First-principles data

optB88-vdW predicts that Co3Fe (space group Pm-3m) has a unit cell volume of 44.16 Å³ and a number of formula units Z of 1.
r2SCAN meta-GGA gives Ba2Ir2Al7In (space group P2/m, no. 10) a unit cell volume (12 atoms) of 267.9 Å³.